Calculated properties

formula	symmetry	case	theory	remark	result
La3CoWO6S3	P63/m	substitutional zirconium impurity at the lanthanum site (ZrLa), growth conditions giving the lowest defect formation energy	r2SCAN with HSE06 band edges	further charges may be stable	E_f(q = +1, EF = E_VBM) 0.85 eV
MnCuFe2Pt2Ni6	I4mm	-	r²SCAN	-	bulk modulus K 185 GPa
TaCo2Ga	Fm-3m	-3.6% biaxial strain in the (001) plane	PET-OMat-S (machine-learned potential)	-	strain energy per atom 8.995 meV per atom; average in-plane normal stress (+ tensile, − compressive) -0.728 GPa
Mg3WO6	R-3	Cl on O's site, site 18f at 0.02 0.2 0.4	r2SCAN with HSE06 band edges	further charges may be stable	unpaired electron number in the q = +1 state 0.00; unpaired electron number in the q = 0 state 1